{"compound": "Fr2CaH4", "space_group": "I4/mmm", "system": "calculated at 300 K", "method": "r²SCAN", "median velocity of phonons carrying heat along the worst-conducting direction [km s⁻¹]": 0.79, "median lifetime of the phonons responsible for heat conduction along the hardest heat-flow direction [ps]": 40}
{"compound": "V2O5", "space_group": "C2/m", "system": "calculated at 300 K", "method": "r²SCAN+rVV10", "median velocity of phonons carrying heat along the worst-conducting direction [km s⁻¹]": 2.0, "median lifetime of the phonons responsible for heat conduction along the hardest heat-flow direction [ps]": 3.6}
{"compound": "La3InS6", "space_group": "P21212", "system": "at 300 K", "method": "r²SCAN", "median vg (heat carriers, highest-κ direction) [km s⁻¹]": 1.5, "median phonon scattering time for heat-carrying modes in the direction of best heat conduction [ps]": 5.7}
{"compound": "NaAlTe2", "space_group": "I4/mcm", "system": "at 300 K", "method": "r²SCAN+rVV10", "median vg (heat carriers, highest-κ direction) [km s⁻¹]": 1.7, "median phonon scattering time for heat-carrying modes in the direction of best heat conduction [ps]": 3.2}
{"compound": "BaAl2S4", "space_group": "Cccm", "system": "calculated at 600 K", "method": "r²SCAN+rVV10", "median velocity of phonons carrying heat along the worst-conducting direction [km s⁻¹]": 2.0, "median lifetime of the phonons responsible for heat conduction along the hardest heat-flow direction [ps]": 8.8}
{"compound": "Tl2B2Se7", "space_group": "C2/c", "system": "at 300 K", "method": "r²SCAN+rVV10", "median vg (heat carriers, highest-κ direction) [km s⁻¹]": 1.2, "median phonon scattering time for heat-carrying modes in the direction of best heat conduction [ps]": 9.7}
{"compound": "RhSbSe4", "space_group": "C2/m", "system": "calculated at 300 K", "method": "r²SCAN+rVV10", "median vg (heat carriers, highest-κ direction) [km s⁻¹]": 2.1, "median phonon scattering time for heat-carrying modes in the direction of best heat conduction [ps]": 24}
{"compound": "Ba2LuInSe5", "space_group": "Cmc2_1", "system": "calculated at 300 K", "method": "r²SCAN+rVV10", "median vg (heat carriers, highest-κ direction) [km s⁻¹]": 1.3, "median phonon scattering time for heat-carrying modes in the direction of best heat conduction [ps]": 11}
{"compound": "CsScGeS3", "space_group": "P2_1/m", "system": "calculated at 300 K", "method": "r²SCAN+rVV10", "median velocity of phonons carrying heat along the worst-conducting direction [km s⁻¹]": 1.6, "median lifetime of the phonons responsible for heat conduction along the hardest heat-flow direction [ps]": 23}
{"compound": "BiSe2", "space_group": "C2/m", "system": "calculated at 600 K", "method": "r²SCAN+rVV10", "median velocity of phonons carrying heat along the worst-conducting direction [km s⁻¹]": 1.0, "median lifetime of the phonons responsible for heat conduction along the hardest heat-flow direction [ps]": 9.9}
{"compound": "KNdGeS4", "space_group": "P21", "system": "at 600 K", "method": "r²SCAN+rVV10", "median velocity of phonons carrying heat along the worst-conducting direction [km s⁻¹]": 1.2, "median lifetime of the phonons responsible for heat conduction along the hardest heat-flow direction [ps]": 4.7}
{"compound": "monoclinic SiAs", "space_group": "C2/m", "system": "at 300 K", "method": "r²SCAN+rVV10", "median vg (heat carriers, highest-κ direction) [km s⁻¹]": 2.3, "median phonon scattering time for heat-carrying modes in the direction of best heat conduction [ps]": 43}
{"compound": "BaB2S4", "space_group": "Cc", "system": "calculated at 300 K", "method": "r²SCAN", "median vg (heat carriers, highest-κ direction) [km s⁻¹]": 2.0, "median phonon scattering time for heat-carrying modes in the direction of best heat conduction [ps]": 3.3}
{"compound": "AgCrTeO6", "space_group": "Cc", "system": "calculated at 300 K", "method": "r²SCAN", "median vg (heat carriers, highest-κ direction) [km s⁻¹]": 2.1, "median phonon scattering time for heat-carrying modes in the direction of best heat conduction [ps]": 9.7}
{"compound": "La2Ta2O7F2", "space_group": "C2/m", "system": "calculated at 600 K", "method": "r²SCAN", "median vg (heat carriers, highest-κ direction) [km s⁻¹]": 2.5, "median phonon scattering time for heat-carrying modes in the direction of best heat conduction [ps]": 2.4}
{"compound": "CsYZnSe3", "space_group": "Cmcm", "system": "calculated at 600 K", "method": "r²SCAN+rVV10", "median velocity of phonons carrying heat along the worst-conducting direction [km s⁻¹]": 1.1, "median lifetime of the phonons responsible for heat conduction along the hardest heat-flow direction [ps]": 7.0}
{"compound": "Cr2O5", "space_group": "Pmmn", "system": "calculated at 300 K", "method": "r²SCAN+U+rVV10", "median velocity of phonons carrying heat along the worst-conducting direction [km s⁻¹]": 1.6, "median lifetime of the phonons responsible for heat conduction along the hardest heat-flow direction [ps]": 12}
{"compound": "ZrNBr", "space_group": "Pmmn", "system": "at 300 K", "method": "r²SCAN+rVV10", "median velocity of phonons carrying heat along the worst-conducting direction [km s⁻¹]": 1.5, "median lifetime of the phonons responsible for heat conduction along the hardest heat-flow direction [ps]": 29}
{"compound": "Ca4Al6O13", "space_group": "I-43m", "system": "calculated at 300 K", "method": "r²SCAN", "v_median of heat-carrying phonons [km s⁻¹]": 3.3}
{"compound": "BaMnTeO6", "space_group": "P312", "system": "calculated at 300 K", "method": "r²SCAN+U", "median velocity of phonons carrying heat along the worst-conducting direction [km s⁻¹]": 1.9, "median lifetime of the phonons responsible for heat conduction along the hardest heat-flow direction [ps]": 16}
{"compound": "Ca10(PO4)6Se", "space_group": "P-3", "system": "calculated at 300 K", "method": "r²SCAN", "v_median of heat-carrying phonons [km s⁻¹]": 2.6}
{"compound": "Rb2Al2Si3O10", "space_group": "Fdd2", "system": "calculated at 300 K", "method": "r²SCAN", "median vg (heat carriers, highest-κ direction) [km s⁻¹]": 1.8, "median phonon scattering time for heat-carrying modes in the direction of best heat conduction [ps]": 0.90}
{"compound": "α-MgCl2", "system": "calculated at 600 K", "method": "r²SCAN+rVV10", "median velocity of phonons carrying heat along the worst-conducting direction [km s⁻¹]": 1.9, "median lifetime of the phonons responsible for heat conduction along the hardest heat-flow direction [ps]": 7.6}
{"compound": "AgMgPt2O6", "space_group": "Cmmm", "system": "calculated at 300 K", "method": "r²SCAN", "median vg (heat carriers, highest-κ direction) [km s⁻¹]": 2.7, "median phonon scattering time for heat-carrying modes in the direction of best heat conduction [ps]": 16}
{"compound": "SrCuCr2O8", "space_group": "P-1", "system": "calculated at 300 K", "method": "r²SCAN", "median vg (heat carriers, highest-κ direction) [km s⁻¹]": 1.8, "median phonon scattering time for heat-carrying modes in the direction of best heat conduction [ps]": 1.1}
{"compound": "MgGa2Se2S2", "space_group": "R-3m", "system": "calculated at 600 K", "method": "r²SCAN+rVV10", "median velocity of phonons carrying heat along the worst-conducting direction [km s⁻¹]": 1.7, "median lifetime of the phonons responsible for heat conduction along the hardest heat-flow direction [ps]": 49}
{"compound": "SrAlGeF", "space_group": "P4/nmm", "system": "calculated at 300 K", "method": "r²SCAN", "median vg (heat carriers, highest-κ direction) [km s⁻¹]": 1.8, "median phonon scattering time for heat-carrying modes in the direction of best heat conduction [ps]": 6.2}
{"compound": "Ca2SnBr6", "space_group": "P-31m", "system": "calculated at 300 K", "method": "r²SCAN+rVV10", "median vg (heat carriers, highest-κ direction) [km s⁻¹]": 1.2, "median phonon scattering time for heat-carrying modes in the direction of best heat conduction [ps]": 5.3}
{"compound": "Ba2Zn2P3", "space_group": "C2/m", "system": "calculated at 300 K", "method": "r²SCAN+rVV10", "median velocity of phonons carrying heat along the worst-conducting direction [km s⁻¹]": 1.7, "median lifetime of the phonons responsible for heat conduction along the hardest heat-flow direction [ps]": 7.1}
{"compound": "P2Se", "space_group": "P2_1/m", "system": "calculated at 300 K", "method": "r²SCAN+rVV10", "median vg (heat carriers, highest-κ direction) [km s⁻¹]": 2.5, "median phonon scattering time for heat-carrying modes in the direction of best heat conduction [ps]": 11}
{"compound": "BaAgB9O15", "space_group": "R3c", "system": "calculated at 300 K", "method": "r²SCAN", "median velocity of phonons carrying heat along the worst-conducting direction [km s⁻¹]": 1.6}
{"compound": "Sr5Si2P6", "space_group": "Pbam", "system": "calculated at 600 K", "method": "r²SCAN+rVV10", "median velocity of phonons carrying heat along the worst-conducting direction [km s⁻¹]": 2.2, "median lifetime of the phonons responsible for heat conduction along the hardest heat-flow direction [ps]": 6.8}